Simulation summary

Calculations on the Au-Cu compound AuCu [P-6m2, hexagonal] with CHGNet 0.3.0 (machine-learned potential) yield a volume of the unit cell of 30.50 Å³ and a number of formula units Z of 1.
With r²SCAN+rVV10, we obtain for the lutetium beryllium aluminum carbide LuBeAlC2 [P2/m, monoclinic] a unit cell volume (Z = 2) of 110.5 Å³ and a volume per atom of 11.05 Å³.
Calculations on the Ca-Ag-Ga compound Ca2AgGa [P4/mmm, tetragonal] with MS0 yield a unit cell volume of 100.2 Å³ and a number of atoms in the cell of 4.
With r2SCAN, we obtain for KMgCl3 [Pnma] a unit-cell volume of 481.8 Å³ and a number of atoms in the cell of 20.
With r²SCAN+SOC, we obtain for the La-Au-Ga compound LaAuGa6 [P4/mmm, tetragonal] a unit cell volume of 157.0 Å³ and a number of atoms in the cell of 8.
Calculations on RbAuO2 [Cmcm] with r2SCAN yield a unit cell volume (16 atoms) of 346.4 Å³.
With LDA, we obtain for cubic BAs [F-43m, cubic] a unit-cell volume (8 atoms) of 106.4 Å³.
Calculations on the rubidium potassium sulfide RbK3S4 [C2, monoclinic] with r²SCAN+rVV10 yield a volume of the conventional unit cell of 511.5 Å³ and a number of formula units Z of 2.
Calculations on Ag8CrSb7S8 [P1, triclinic] with r²SCAN+rVV10 yield a cell volume V of 578.9 Å³, a number of atoms in the cell of 24 and a volume per atom of 24.12 Å³.
With PBEsol, we obtain for the indium germanide InGe [I-4m2, tetragonal] a volume of the unit cell (4 atoms) of 88.32 Å³.
With r²SCAN+rVV10, we obtain for the francium copper niobium sulfide Fr2CuNbS4 [Fddd, orthorhombic] a unit cell volume of 1981 Å³, a number of atoms in the cell of 64 and a volume per atom of 30.96 Å³.
Calculations on Ba3CaO4 [Cmmm] with PBEsol yield a unit cell volume of 302.7 Å³ and a number of atoms in the cell of 16.
Calculations on the copper manganese rhodium oxide Cu3MnRh4O9 [P-6m2, hexagonal] with r²SCAN+U yield a unit-cell volume (17 atoms) of 196.0 Å³.
With r²SCAN+U, we obtain for Gd2Ni2O5 [Pna21] a unit cell volume (36 atoms) of 478.4 Å³.
With r²SCAN+U+rVV10, we obtain for the rubidium copper chloride Rb3Cu2Cl7 [Ccce, orthorhombic] a cell volume (48 atoms) of 1249 Å³.
With r2SCAN, we obtain for Y3Co2 [Pnnm] a volume of the conventional unit cell of 464.0 Å³ and a number of formula units Z of 4.
Calculations on the Fe-Zn compound FeZn [P4/mmm, tetragonal] with PBEsol yield a unit-cell volume of 24.01 Å³, a number of formula units Z of 1 and a volume per atom of 12.01 Å³.
With r2SCAN, we obtain for ZnAl4As4Se [R3m, rhombohedral] a unit cell volume (hexagonal axes) of 685.9 Å³ and a number of formula units Z of 3.
With MACE-MPA-0 (machine-learned potential), we obtain for the Ta-Au compound TaAu [Cmme, orthorhombic] a unit-cell volume (8 atoms) of 143.9 Å³.
Calculations on MgBeTe2 [Pna21] with r2SCAN yield a unit-cell volume (16 atoms) of 444.8 Å³.
With PET-OMat-S (machine-learned potential), we obtain for the yttrium nickel tin silicide Y2Ni4SnSi3 [Amm2, orthorhombic] a unit cell volume of 322.6 Å³, a number of formula units Z of 2 and a volume per atom of 16.13 Å³.
With SevenNet-0 (machine-learned potential), we obtain for Cs2AlGaC4O12 [P-1, triclinic] a conventional cell volume of 282.9 Å³, a number of formula units Z of 1 and a volume per atom of 14.15 Å³.
With r2SCAN, we obtain for the Ni-Ir compound Ni2Ir13 [P-1, triclinic] a unit cell volume (15 atoms) of 207.0 Å³ and a volume per atom of 13.80 Å³.
Calculations on the strontium calcium cadmium phosphide SrCaCd4P4 [C2/m, monoclinic] with r2SCAN yield a volume of the unit cell of 464.7 Å³, a number of formula units Z of 2 and a volume per atom of 23.24 Å³.